DFT results

HSE predicts that Hf₃VS₂Se₆ [#156] (remark: another spin order may be lower) has a total spin moment of 1.06 μB/formula unit.

r²SCAN gives CuMgAs2O7 [P21/c] a net moment of 0.00 μB/formula unit.

r²SCAN gives Hf₅Pd₃ [#193] a total magnetic moment of 0.00 μB per formula unit.

HSE gives Ba2LaTaO6 [Fm-3m] a total spin moment of 0.00 μB per formula unit.

GGA-PBE gives CsCuS [#63] a total magnetic moment of 0.00 μB/formula unit.

r2SCAN+rVV10 predicts that WOSe [#25] has a total magnetic moment of 0.01 μB/formula unit.

r2SCAN+rVV10 predicts that SiP₂OF₂ [#1] has a total moment μ_tot of 0.00 μB per formula unit.

r2SCAN+rVV10 gives Cr3AlN2 [P63/mmc] (remark: another spin order may be lower) a magnetic moment of 7.22 μB/formula unit.